Computed values

V2O3(SeO4)2 (C2/c), S on O's site, site 8f at 0.1 0.11 0.62
functional: r2SCAN with HSE06 band edges
remark: further charges may be stable
(4+/2+) charge transition level above the VBM: 1.30 eV
(4+/2+) charge transition level below the CBM: 2.43 eV
(2+/0) charge transition level above the VBM: 1.94 eV
(2+/0) charge transition level below the CBM: 1.80 eV

Cu2MoSe4 (P-42m, no. 111), Sm substitutional on Cu
functional: HSE06
remark: further charges may be stable; 4f levels left out
(2+/1+) charge transition level above the VBM: 0.41 eV
(2+/1+) charge transition level below the CBM: 0.95 eV

2H-AlN, As substitutional on N
functional: PBE0
remark: As_N can rearrange into a lower defect
(3+/2+) charge transition level above the VBM: 0.76 eV
(2+/1+) charge transition level above the VBM: 0.98 eV
(1+/0) charge transition level above the VBM: 1.61 eV

3R beta-CuSCN (R3m), Si on N's site
functional: HSE06
(1+/0) charge transition level above the VBM: 0.54 eV
donor ionization energy (1+/0): 2.88 eV
acceptor ionization energy (0/1−): 1.53 eV
(0/1−) charge transition level below the CBM: 1.89 eV

CuAl3P2Se2 (P-4m2), Co on Cu's site
functional: HSE06
(1+/0) charge transition level above the VBM: 1.09 eV
donor ionization energy (1+/0): 0.82 eV

ZnAl2S4 (Fd-3m), Fe on Zn's site
functional: r2SCAN with HSE06 band edges
(1+/0) charge transition level above the VBM: 1.32 eV
donor ionization energy (1+/0): 2.11 eV
acceptor ionization energy (0/1−): 2.77 eV
(0/1−) charge transition level below the CBM: 0.66 eV

4H-SiC (P6_3mc, no. 186), complex of a Ge substitutional on Si and a C self-interstitial
functional: r2SCAN
(2+/1+) charge transition level above the VBM: 0.70 eV
(1+/0) charge transition level above the VBM: 1.25 eV
acceptor ionization energy (0/1−): 2.08 eV
(1−/2−) charge transition level above the VBM: 2.42 eV

Mg3TeO6 (R-3, no. 148), Mn substitutional on Mg
functional: HSE06
(2+/1+) charge transition level above the VBM: 0.95 eV
(2+/1+) charge transition level below the CBM: 4.15 eV
(1+/0) charge transition level above the VBM: 2.24 eV
donor ionization energy (1+/0): 2.86 eV

SrWON2 (P1, no. 1), Li substitutional on Sr, site 1a at 0.74 0.77 0.75
functional: r2SCAN with HSE06 band edges
acceptor ionization energy (0/1−): 0.01 eV
(0/1−) charge transition level below the CBM: 1.40 eV

AgAuTeSe3 (P2_1/m, no. 11), Br substitutional on Se, site 4f at 0.06 0.01 0.29
functional: r2SCAN+rVV10 with HSE06 band edges
remark: further charges may be stable
(1+/0) charge transition level above the VBM: 0.20 eV
donor ionization energy (1+/0): 0.02 eV

ZnTe (F-43m), F on Te's site
functional: r2SCAN+rVV10 with HSE06 band edges
(1+/1−) charge transition level above the VBM: 1.27 eV
(1+/1−) charge transition level below the CBM: 1.05 eV

Ba4TiSb4 (P42/nmc), O on Sb's site
functional: HSE06
(1+/0) charge transition level above the VBM: 0.97 eV
donor ionization energy (1+/0): 0.12 eV

Be2PN3 (Cmc2_1, no. 36), Be self-interstitial
functional: r2SCAN with HSE06 band edges
(2+/0) charge transition level above the VBM: 4.26 eV
(2+/0) charge transition level below the CBM: 2.07 eV

beta-Ga2O3, complex of a Fe substitutional on Ga and a Hf substitutional on Ga
functional: HSE06
(1+/0) charge transition level above the VBM: 3.23 eV
donor ionization energy (1+/0): 0.96 eV

brannerite-type MgV2O6 (C2/m), V vacancy
functional: r2SCAN with HSE06 band edges
acceptor ionization energy (0/1−): 1.75 eV
(0/1−) charge transition level below the CBM: 2.41 eV
(1−/2−) charge transition level above the VBM: 3.00 eV
(1−/2−) charge transition level below the CBM: 1.16 eV

PdSO4 (C2/c), interstitial Cu
functional: DD-RSH-CAM
(2+/1+) charge transition level above the VBM: 2.05 eV
(2+/1+) charge transition level below the CBM: 3.60 eV
(1+/0) charge transition level above the VBM: 3.13 eV
donor ionization energy (1+/0): 2.52 eV

HgBeTe2 (I-42d, no. 122), H in an interstitial position
functional: r2SCAN+rVV10 with HSE06 band edges
(1+/1−) charge transition level above the VBM: 0.91 eV
(1+/1−) charge transition level below the CBM: 1.00 eV

a-SnO2, O-site vacancy, mean over sites
functional: HSE06
remark: this method failed its lab check; a learned potential made the glass; only 1 of 6 sites gave a value
(2+/1+) charge transition level above the VBM: 2.71 eV
(2+/1+) charge transition level below the CBM: -0.29 eV
(1+/0) charge transition level above the VBM: 2.27 eV
donor ionization energy (1+/0): 0.15 eV
acceptor ionization energy (0/1−): 3.11 eV
(0/1−) charge transition level below the CBM: -0.82 eV

InTe (R-3m, no. 166), Br substitutional on Te
functional: r2SCAN+rVV10 with HSE06 band edges
(1+/1−) charge transition level above the VBM: 0.77 eV
(1+/1−) charge transition level below the CBM: 0.19 eV

ordered AgAlSe0.5S1.5 (C2, no. 5), Ag-site vacancy
functional: r2SCAN with HSE06 band edges
remark: further charges may be stable
acceptor ionization energy (0/1−): 0.47 eV
(0/1−) charge transition level below the CBM: 2.44 eV

BaZrN2 (P4/nmm), interstitial Zr
functional: DD-RSH-CAM
remark: further charges may be stable
(4+/3+) charge transition level above the VBM: 2.29 eV
(4+/3+) charge transition level below the CBM: 0.08 eV
(3+/2+) charge transition level above the VBM: 2.32 eV
(3+/2+) charge transition level below the CBM: 0.05 eV
(2+/1+) charge transition level above the VBM: 2.35 eV
(2+/1+) charge transition level below the CBM: 0.02 eV

Zn2Ti3O8 (P4332), Cl on O's site, site 24e at 0.11 0.14 0.39
functional: HSE06
remark: further charges may be stable
(1+/0) charge transition level above the VBM: 3.89 eV
donor ionization energy (1+/0): 0.52 eV

BiGaIr2S6 (P2_1/m, no. 11), Ir antisite on the Bi site
functional: r2SCAN with HSE06 band edges
remark: further charges may be stable
(0/2−) charge transition level above the VBM: 1.26 eV
(0/2−) charge transition level below the CBM: 0.39 eV

pyrite-type GeN2, O substitutional on N
functional: DD-RSH-CAM
(1+/0) charge transition level above the VBM: 1.26 eV
donor ionization energy (1+/0): 2.84 eV
acceptor ionization energy (0/1−): 1.43 eV
(0/1−) charge transition level below the CBM: 2.67 eV